hexagonal BaNbS₃ (P6₃/mmc, No. 194) was studied in DFT (r2SCAN), where its volume of the conventional unit cell equals 237.6 Å³ and its number of formula units Z equals 2.
Within r²SCAN+rVV10, tetragonal Nb₁₀MnRe (I4/mmm, No. 139) is found to have a volume of the conventional unit cell (Z = 2) of 406.8 Å³.
monoclinic GaAl₅N₆ (Pm, No. 6) was studied in PET-OMAD-S (machine-learned potential), where its volume of the conventional unit cell (12 atoms) equals 127.7 Å³ and its volume per atom equals 10.64 Å³.
hexagonal Mg₂PCl (P6̄m2, No. 187) was studied in DFT-PBEsol, where its volume of the conventional unit cell equals 89.79 Å³ and its number of formula units Z equals 1.